Calculated properties

formula  space group  theory  result
Al2NP  No. 160  r2SCAN+rVV10  cell volume (hexagonal axes, 12 atoms) 178.9 Å³; volume per atom 14.91 Å³
TaPt2Al5  No. 139  HISS  cell volume 242.9 Å³; number of formula units Z 2; volume per atom 15.18 Å³